Calculated properties

When lithium aluminum disulfide [R$\bar{3}$m] is calculated with B1WC, the lowest optical phonon frequency at Γ (imaginary shown as negative) is -159.2 cm^-1.
We ran PET-OMat-S (machine-learned potential) on Co$_4$Ge$_4$Zr$_3$ [Immm] and found that its lowest optical phonon frequency at Γ (imaginary shown as negative) is 61.78 cm^-1.
When BiBr$_6$Li$_2$Na [R$\bar{3}$] (+0.75% biaxial strain in the (0001) plane) is calculated with GGA-PBEsol, the lowest optical phonon frequency at Γ (imaginary shown as negative) is 48.18 cm^-1, the mean high-frequency relative permittivity is 3.801, the long-wavelength index of refraction (isotropic average) is 1.950 and the refractive index difference n$_e$ − n$_o$ is -0.225.
We ran r²SCAN on AsBa$_2$F$_2$SbZn$_2$ [P4mm] (-1.5% uniaxial strain along [100], other dimensions held) (remark: doubtful: differences from other cells or methods may come from unequal k-meshes, smearings or other settings) and found that its lowest optical phonon frequency at Γ (imaginary shown as negative) is 41.45 cm^-1.
We ran r²SCAN on Fe$_2$PSiY [I4mm] and found that its lowest optical phonon frequency at Γ (imaginary shown as negative) is 178.9 cm^-1.
We ran HISS on Ag$_2$GeLaSi [I4mm] (+1.2% biaxial strain in the (001) plane) and found that its lowest optical phonon frequency at Γ (imaginary shown as negative) is 83.87 cm^-1.
When Ag2ZnSiO4 [Pc] is calculated with HSE06, the lowest optical phonon frequency at Γ (imaginary shown as negative) is 45.87 cm^-1.
We ran r²SCAN on Ga2AlB3N2P4 [Cm] and found that its lowest optical phonon frequency at Γ (imaginary shown as negative) is 99.80 cm^-1.
We ran r²SCAN on Al$_5$C$_3$N [P6$_3$mc] (-0.5% uniaxial strain along [11-20]) and found that its lowest optical phonon frequency at Γ (imaginary shown as negative) is 84.50 cm^-1, its mean high-frequency relative permittivity is 6.467 and its long-wavelength index of refraction (isotropic average) is 2.543.
When Au$_2$Ba$_4$OS$_7$Sr [Cm] is calculated with GGA-PBEsol, the lowest optical phonon frequency at Γ (imaginary shown as negative) is 35.61 cm^-1.
We ran GGA-PBEsol on Hf$_3$Si$_2$ [P4/mbm] (+1% biaxial strain in the (001) plane) and found that its lowest optical phonon frequency at Γ (imaginary shown as negative) is 97.65 cm^-1.
When titania [I4/mmm] is calculated with r²SCAN, the lowest optical phonon frequency at Γ (imaginary shown as negative) is 15.29 cm^-1.
We ran GGA-PBEsol on LaP$_2$Pt$_2$Sr [P$\bar{3}$m1] and found that its lowest optical phonon frequency at Γ (imaginary shown as negative) is 67.38 cm^-1, its 300 K lattice-scattering resistivity in the basal plane is 14.09 uOhm cm, its ρ$_{ph}$(300 K) along c is 524.1 uOhm cm, its EPC constant λ is 0.273 and its electron mean free path at 300 K is 13.90 nm.
We ran GGA-PBEsol on Pb5S4Se [R3m] and found that its lowest optical phonon frequency at Γ (imaginary shown as negative) is 30.44 cm^-1.
As measured, unstrained ZnTe (F-43m) has an electronic permittivity of 7.3 (optical dielectric constant). As measured, unstrained ZnTe (cubic, F-43m) has a refractive index of 2.7 (at 10600 nm). When wurtzite ZnTe [P63mc] (-2.4% biaxial strain in the (10-10) plane) is calculated with r²SCAN, the lowest optical phonon frequency at Γ (imaginary shown as negative) is 38.62 cm^-1, the mean high-frequency relative permittivity is 7.649 and the long-wavelength index of refraction (isotropic average) is 2.766.
We ran r²SCAN on AlMn$_5$Pb$_2$ [I4/mmm] (remark: doubtful) and found that its lowest optical phonon frequency at Γ (imaginary shown as negative) is -83.43 cm^-1.
When AuGaMg [F$\bar{4}$3m] is calculated with HSE06, the lowest optical phonon frequency at Γ (imaginary shown as negative) is 128.6 cm^-1.
We ran GGA-PBEsol on CuZr$_2$ [C2/m] (at 7.5 GPa) and found that its lowest optical phonon frequency at Γ (imaginary shown as negative) is 94.79 cm^-1.
We ran SevenNet-0+D3(BJ) (machine-learned potential) on C52H32N6 [P-1] and found that its lowest optical phonon frequency at Γ (imaginary shown as negative) is 38.04 cm^-1.
When ordered In$_{0.75}$Al$_{0.25}$As [Pm] (on the lattice of In3AlSb4) is calculated with r²SCAN, the lowest optical phonon frequency at Γ (imaginary shown as negative) is 51.76 cm^-1.
We ran r²SCAN on Ag$_2$Nb$_5$O$_{16}$Ta [P1] and found that its lowest optical phonon frequency at Γ (imaginary shown as negative) is 58.72 cm^-1, its mean high-frequency relative permittivity is 5.708 and its long-wavelength index of refraction (isotropic average) is 2.389.
When AgMoTaW [Cmm2] is calculated with EAM (force field), the lowest optical phonon frequency at Γ (imaginary shown as negative) is 52.57 cm^-1.
We ran PET-OMat-S (machine-learned potential) on CTaTi$_2$ [P6$_3$/mmc] and found that its lowest optical phonon frequency at Γ (imaginary shown as negative) is 25.69 cm^-1.
When BrOSr [C2/m] is calculated with r²SCAN+D3(BJ), the lowest optical phonon frequency at Γ (imaginary shown as negative) is 60.24 cm^-1.